Calculated properties

- CuPdCo (P$\bar{3}$m1, no. 164): EAM (force field) unit cell volume (Z = 2) 77.05 Å³
- NaSbSe2 (R-3m): PET-OMat-S+D3(BJ) (machine-learned potential) unit cell volume (hexagonal axes, 12 atoms) 299.9 Å³
- MnPdPt3Ni3 (P4mm): PBEsol unit cell volume 103.6 Å³, number of atoms in the cell 8
- orthorhombic CaCl$_{2}$ (Pnnm, no. 58): TPSS (remark: doubtful) cell volume V 174.7 Å³, number of formula units Z 2